When tetragonal PdO (space group P42/mmc) (at 600 K) is calculated with DFT (r2SCAN), the a-axis phonon thermal conductivity κph is 37 W/mK, the lattice thermal conductivity κl in the b direction is 37 W/mK and the κ_lat (c axis) is 36 W/mK.
We ran r2SCAN+U on PbBi2NiO6 (space group R3) and found that its ab-plane hole mass is 4.9 m₀ and its c-axis hole effective mass is 8.2 m₀.
When Cs3SbO3 (space group P213, No. 198) is calculated with r2SCAN+rVV10 and r2SCAN, the C11 is 28.3 GPa, the C12 is 19.8 GPa and the C44 is 12.5 GPa.
When LiAc2RhO6 (space group C2/m, No. 12) is calculated with DFT (r2SCAN), the spontaneous magnetization is 0.19 T and the P(EF) is -100 %.